Simulation summary

Within r²SCAN+rVV10, a-Bi₂O₃-Nb₂O₅-Ta₂O₅-TiO₂ (13.1 mol% Nb₂O₅, 13.1 mol% TiO₂ and 8.4 mol% Ta₂O₅, balance Bi₂O₃) (remark: a learned potential made the glass) is found to have a mean Born effective charge (BEC) on bismuth atoms of 4.24 e, a mean Born effective charge (BEC) on niobium atoms of 5.85 e, a mean Born effective charge (BEC) on oxygen atoms of -2.63 e, a mean Born effective charge (BEC) on tantalum atoms of 6.13 e and a mean Born effective charge (BEC) on titanium atoms of 4.49 e. Substitutional nitrogen on the oxygen site in beta-gallium(III) oxide (C2/m) (Wyckoff site 4i, x = 0.5, y = 0, z = 0.76) was studied in r²SCAN with HSE06 band edges, where its zero-phonon line (ZPL) for hole capture at q = -1 equals 3.02 eV, its Franck-Condon shift d_FC for capture of a hole by a center of charge -1 equals 1.01 eV, its mean energy of the phonons coupled to hole capture by a centre of charge -1 equals 57 meV, its lower bound on the Huang–Rhys factor S for hole capture in charge state -1 equals 17.8, its ΔE_b (classical, nonradiative hole capture, q = -1) equals 1.00 eV and its peak emission energy E_em for hole capture at charge -1 (if radiative) equals 2.01 eV.